With r2SCAN meta-GGA, we obtain for KCaBe2(BO3)2F (P-31c) (at 600 K) a median mean free path of heat-carrying phonons of 2.2 nm, a thermal-conductivity-weighted median phonon group velocity of 3.2 km/s and a τ_median of heat-conducting phonons of 0.95 ps.
Calculations on orthorhombic Sc3MgC (Pmmm, #47) with r2SCAN meta-GGA yield a Sc 3d contribution to N(EF) in states per eV per Sc atom of 0.58 and a C 2p contribution to N(EF) in states per eV per C atom of 0.059.
With PBEsol+D3, we obtain for orthorhombic InGaBi2 (Pmm2, #25) (lattice parameters set to InGaSb2 values) a DOS near EF (about ±0.2 eV) of 0.374 states/eV per atom and a mean Fermi speed of 10.46 10⁵ m/s.
With r2SCAN meta-GGA, we obtain for Ta5Cd2C3 (R-3m) a ρ of 13.17 g cm⁻³, a mean NN distance of 2.344 Å, an a of 3.146 Å, a unit-cell parameter c of 51.45 Å and a Cd-site bond length averaged over the 12 nearest neighbours of 3.100 Å.
Calculations on MoFe2GaN (P4/mmm) with r²SCAN + spin-orbit coupling yield a magnetocrystalline anisotropy K of 1.69 MJ/m³, an E_MAE of 0.31 meV per magnetic atom, an anisotropy field of 5.3 T, a magnetic hardness parameter √(K/(μ₀M_s²)) of 1.83, a BH_max limit of 126 kJ/m³ and a spin magnetisation of 0.80 T.
With r²SCAN with hybrid band edges, we obtain for an a-Ga0.8In0.2O1.29N0.14/4H-SiC stack (remark: a learned potential made the glass; this method failed a lab check: barrier for electrons) a CBO (Ga0.8In0.2O1.29N0.14 relative to 4H-SiC) of -1.732 eV.
With HSE06 hybrid DFT, we obtain for monoclinic Sr6Bi2SbP (P2_1/c, #14) a calculated VBM–CBM gap of 1.05 eV.
Calculations on Fr2NbF6 (C2/m) with HSE06 hybrid DFT yield a largest sphere-integrated Nb moment magnitude of 0.48 μ_B.
With HSE06 hybrid DFT, we obtain for tetragonal KTl2TaSe4 (I-42m, #121) (remark: doubtful: it includes the strain energy of another functional's geometry) a formation energy from the elements of -0.86 eV atom⁻¹.
Calculations on monoclinic FeRh5 (C2/m, #12) with r2SCAN meta-GGA yield an intraband plasma frequency of 5.56 eV, a Fermi-surface rms average of vF of 3.94 ×10⁵ m/s, a resistivity–mean free path product (ρλ) of 7.00 ×10⁻¹⁶ Ω m², a minimum plasma frequency of 4.21 eV, a largest principal value of ωp of 7.08 eV and a product of bulk resistivity and mean free path (ρ0λ) along the optimal axis of 4.75 ×10⁻¹⁶ Ω m².
Calculations on Ba3CaLa2Cu6O13 (Cm) with r2SCAN meta-GGA yield a nearest-neighbour bond length d(Cu–O) of 1.80 Å, a nearest-neighbour bond length d(Ca–O) of 2.33 Å, a nearest-neighbour bond length d(La–O) of 2.46 Å and a nearest-neighbour bond length d(Ba–O) of 2.74 Å.
Calculations on an Al-for-Ti substitution (Al_Ti) in orthorhombic TiSn7O16 (Immm, #71) with HSE06 hybrid DFT (remark: further charges may be stable) yield a transition level ε(1-/0) measured from the VBM of 0.62 eV and a transition level ε(1-/0) measured down from the CBM of 2.77 eV.
With HSE06 hybrid DFT, we obtain for cubic Hf3Sb (Pm-3n, #223) a lowest ω_opt(Γ) (< 0 if imaginary) of 77.82 1/cm.
With HSE06 hybrid DFT, we obtain for a P-for-C substitution (P_C) (site 1 of 3) in trigonal HfZrCN (P3m1, #156) (16.7% P doping) a DOS near EF (about ±0.4 eV) of 0.201 states/eV per atom.
Calculations on the (20-23) surface of HgScHf2N2 (P63/mmc) with r2SCAN meta-GGA yield a surface formation energy of 1.80 J/m2.
Calculations on Sr2ScSbO6 (I4/m) with r2SCAN meta-GGA yield a principal component of the electric field gradient at the strontium site of -4.59 ×10²¹ V/m², a Sr-site field-gradient asymmetry parameter of 0.00, a Sr quadrupolar coupling magnitude of 33.8 MHz, a highest Sr NQR frequency of 5.64 MHz, a principal component of the electric field gradient at the scandium site of 0.21 ×10²¹ V/m² and a Sc-site field-gradient asymmetry parameter of 0.00.
Calculations on VSe5 (Cmcm) (at 300 K) with r²SCAN+rVV10 yield a cubic anharmonicity of the forces at classical thermal amplitudes as a percentage of the harmonic term of 17, a percentage contribution of four-phonon processes to the scattering of heat-carrying phonons of 7 and a percentage of κ_lat carried by phonon coherences of 3.
With HSE06 hybrid DFT, we obtain for cubic Ag4SnBi (F-43m, #216) a DOS near EF (about ±0.2 eV) of 0.337 states/eV per atom.
With SevenNet-0 (machine-learned potential), we obtain for monoclinic Na2Cu2ZrO4 (C2/m, #12) a lowest ω_opt(Γ) (< 0 if imaginary) of 74.08 1/cm.
Calculations on monoclinic K3CeAc2S6 (C2/m, #12) with r²SCAN+rVV10 shifted to the HSE06 gap yield a refractive index n for 589 nm light polarised normal to (001) of 1.94, a n (E ∥ b, λ = 589 nm) of 2.03 and an a-axis refractive index at 589 nm of 2.03.
With r2SCAN meta-GGA, we obtain for the (011) surface plane of mcbirneyite (copper(II) orthovanadate) (Cu termination above O) a surface formation energy of 0.68 J/m2.
Calculations on hexagonal CaNi4Ga6 (P-6m2, #187) with r2SCAN meta-GGA yield a R(450 nm) of 47 %, a R(550 nm) of 61 %, a R(633 nm) of 66 % and a R(650 nm) of 67 %.
With PET-OMat-S (machine-learned potential), we obtain for rhombohedral HfZrTi2N4 (R-3m, #166) a formation energy from the elements of -1.77 eV atom⁻¹.
With r2SCAN meta-GGA, we obtain for a randomly substituted solid solution of ScxTi1−xN (x = 0.733) (Fm-3m, #225) a volume per atom of 10.8 Å^3/atom.